Calculations on Al on Ge's site in BaGeTeO6 (space group P312) (in the growth that favours it most) with r2SCAN with HSE06 band edges (remark: further charges may be stable) yield a formation energy with Fermi level in mid gap of 0.49 eV.
Calculations on a Cl vacancy in monoclinic Hg2P3Cl (space group C2/c) (under the most favorable growth conditions for the defect) with r2SCAN with HSE06 band edges yield a formation energy with Fermi level in mid gap of 0.18 eV.
Calculations on S vacancy in Si2Se3S (space group Cm) (in the growth that favours it most) with r2SCAN+rVV10 with HSE06 band edges yield a formation energy with Fermi level in mid gap of 1.46 eV.
Calculations on a S-on-Te antisite defect in rhombohedral Bi2TeS2 (space group R3m) (under the most favorable growth conditions for the defect) with r2SCAN+rVV10 with HSE06 band edges yield a formation energy with Fermi level in mid gap of 0.07 eV.
Calculations on a S vacancy in trigonal WMoSeS3 (space group P3m1) (growth environment in which the defect forms most readily, lattice site 1b (1/3, 2/3, 0.43)) with r2SCAN+rVV10 with HSE06 band edges yield a formation energy with Fermi level in mid gap of 1.90 eV.
With r2SCAN+rVV10 with HSE06 band edges, we obtain for Sb substituting for Te in trigonal YCuTe2 (space group P3m1) (position 1c, fractional coordinates 2/3, 1/3, 0.28, growth conditions minimizing the defect's E_f) a formation energy with Fermi level in mid gap of 0.64 eV.
Calculations on the O self-interstitial in rhombohedral SrTiO3 (space group R-3c) (under the most favorable growth conditions for the defect) with r2SCAN with HSE06 band edges (remark: further charges may be stable; By its imaginary polar vibration the perfect crystal would distort at 0 K, and these numbers are for the undistorted form) yield a formation energy with Fermi level in mid gap of 2.81 eV.
With r2SCAN+rVV10 with HSE06 band edges, we obtain for a Ba vacancy in orthorhombic BaTb2S4 (space group Pnma) (under the most favorable growth conditions for the defect) a formation energy with Fermi level in mid gap of 1.03 eV.
With r2SCAN with HSE06 band edges, we obtain for As substituting for Ge in tetragonal ScGeSbO6 (space group P42nm) (under the most favorable growth conditions for the defect) a formation energy with Fermi level in mid gap of 0.09 eV.
With r2SCAN with HSE06 band edges, we obtain for P on Si's site in Cu2CdSiSe3S (space group Cm) (in the growth that favours it most) a formation energy with Fermi level in mid gap of 1.88 eV.
Calculations on Mg on Al's site in AlTaO4 (space group C2/m) (in the growth that favours it most) with r2SCAN with HSE06 band edges yield a formation energy with Fermi level in mid gap of 0.57 eV.
With r2SCAN+rVV10 with HSE06 band edges, we obtain for Re substituting for Mo in hexagonal WMoSe2S2 (space group P-6m2) (under the most favorable growth conditions for the defect) a formation energy with Fermi level in mid gap of 0.37 eV.
Calculations on F substituting for S in monoclinic SiSeS (space group C2/m) (under the most favorable growth conditions for the defect) with r2SCAN+rVV10 with HSE06 band edges yield a formation energy with Fermi level in mid gap of 1.73 eV.
Calculations on Cl substituting for O in orthorhombic Mo2O4(P2O7) (space group Pnma) (4c site (0.05, 0.25, 0.08), most favorable growth conditions for this defect) with r2SCAN with HSE06 band edges yield a formation energy with Fermi level in mid gap of 0.61 eV.
With r2SCAN with HSE06 band edges, we obtain for La on Al's site in Al7BN8 (space group Cm) (site 4b at 0.34 0.24 0.17, in the growth that favours it most) (remark: further charges may be stable) a formation energy with Fermi level in mid gap of 3.35 eV.
With r2SCAN with HSE06 band edges, we obtain for V on Ag's site in Rb2Ag4S3 (space group C2/m) (site 4i at 0.48 0 0.87, in the growth that favours it most) (remark: further charges may be stable) a formation energy with Fermi level in mid gap of 2.06 eV.